Calculated properties

- trigonal yttrium oxycyanamide (Y2O2(CN2)) (No. 164), electrons in the conduction band: r2SCAN + spin-orbit coupling thermopower at 300 K for a doping level of 1e+18 cm⁻³ -470 μV K⁻¹, thermopower at 300 K for a doping level of 1e+19 cm⁻³ -276 μV K⁻¹, thermopower at 300 K for a doping level of 1e+20 cm⁻³ -112 μV K⁻¹, thermopower at 300 K for a doping level of 1e+21 cm⁻³ -55 μV K⁻¹
- triclinic In3Ga5NAs7 (No. 1): HSE06 (remark: doubtful: it includes the strain energy of another functional's geometry) energy of mixing ΔE_mix (reference states: Ga8NAs7 and In8NAs7, both in space group R3) 37.42 meV per atom
- hexagonal dihafnium selenide (Hf2Se) (No. 194): r2SCAN magnetic moment per atom 0.00 Bohr magnetons per atom
- monoclinic BaZnGeS4 (No. 11): r2SCAN Zn-site bond length averaged over the 6 nearest neighbours 2.590 Å